Simulation summary

We ran Boltzmann equation in r²SCAN+U on Mg3NiO4 in P4/mmm (temperature: 300, grain: 20) and found that its average phonon linewidth-to-frequency ratio at 300 K from the Boltzmann transport equation with r2SCAN+U is 0.89 % and its relative contribution of phonon coherences to the lattice thermal conductivity at 300 K (BTE, r2SCAN+U) is 1.34 %.

We ran Boltzmann equation in r²SCAN+U on Mo2O3 in R-3c (temperature: 300) and found that its average phonon linewidth-to-frequency ratio at 300 K from the Boltzmann transport equation with r2SCAN+U is 0.81 % and its relative contribution of phonon coherences to the lattice thermal conductivity at 300 K (BTE, r2SCAN+U) is 0.77 %.